When ordered Hg0.6Zn0.4Te (R3m) is calculated with DFT-HSE06, the volume of the conventional unit cell (hexagonal axes) is 982.8 Å³ and the number of atoms in the cell is 30.
We ran DFT-r2SCAN on Zr7Ir2B10 (Cmmm) and found that its volume of the unit cell (38 atoms) is 450.3 Å³ and its volume per atom is 11.85 Å³.
We ran DFT-HSE06 on Rb2Ge2O5 (C2/c) and found that its volume of the conventional unit cell is 1406 Å³ and its number of formula units Z is 8.
When La3As2 (C2/m) is calculated with DFT-r2SCAN, the volume of the conventional unit cell (Z = 2) is 340.7 Å³.
When Ti4P2N3 (P63/mmc) is calculated with DFT-r2SCAN, the unit-cell volume is 206.3 Å³ and the number of atoms in the cell is 18.
When Na2Te (Fm-3m) is calculated with DFT-PBEsol, the cell volume V (12 atoms) is 379.7 Å³ and the volume per atom is 31.64 Å³.
We ran PET-OMat-S (machine-learned potential) on InGa4Al3Sb4As4 (Pm) and found that its cell volume V is 440.6 Å³ and its number of formula units Z is 1.
We ran PET-OMat-S (machine-learned potential) on BaSr2S3 (Immm) and found that its unit cell volume is 358.0 Å³, its number of formula units Z is 2 and its volume per atom is 29.84 Å³.